When SrNi2(PO4)2·2H2O [C2/m] is calculated with r2SCAN+U, the Bader partial charge averaged over Sr sites is 1.71 e, the Bader partial charge averaged over Ni sites is 1.40 e, the Bader partial charge averaged over H sites is 0.65 e, the Bader partial charge averaged over P sites is 3.87 e and the Bader partial charge averaged over O sites is -1.48 e.
When CsRb2OCl [Amm2] is calculated with r2SCAN+rVV10, the zz component of the Cs electric-field-gradient tensor in its principal axis system is -27.6 ×10²¹ V/m², the electric field gradient asymmetry η at the cesium nucleus is 0.21, the unsigned quadrupole coupling constant (QCC) of Cs is 2.29 MHz, the position of the highest-frequency peak in the cesium NQR spectrum is 0.488 MHz, the zz component of the O electric-field-gradient tensor in its principal axis system is -1.44 ×10²¹ V/m² and the electric field gradient asymmetry η at the oxygen nucleus is 0.22.